DFT results

Calculations on AuScSeS (space group P3m1) with DD-r2SCANH with spin-orbit coupling yield an excess of the least direct gap over the band gap by DD-r2SCANH of 0.13 eV. With DD-r2SCANH with spin-orbit coupling, we obtain for ordered AlSb0.25As0.75 (space group Pmn21) an excess of the least direct gap over the band gap by DD-r2SCANH of 0.00 eV. With DD-r2SCANH with spin-orbit coupling, we obtain for KGa2Te6Cl9 (space group P1) an excess of the least direct gap over the band gap by DD-r2SCANH of 0.06 eV. Calculations on Ag4(SO4)Te (space group P213) with DD-r2SCANH with spin-orbit coupling yield an excess of the least direct gap over the band gap by DD-r2SCANH of 0.08 eV. With DD-r2SCANH with spin-orbit coupling, we obtain for ordered WTe0.5S1.5 (space group R3m) an excess of the least direct gap over the band gap by DD-r2SCANH of 0.28 eV. Calculations on ordered Hg0.5Cd0.25Zn0.25S (space group I-42m) with DD-r2SCANH with spin-orbit coupling yield an excess of the least direct gap over the band gap by DD-r2SCANH of 0.00 eV. With DD-r2SCANH with spin-orbit coupling, we obtain for MgGaF3 (space group R3m) an excess of the least direct gap over the band gap by DD-r2SCANH of 0.27 eV.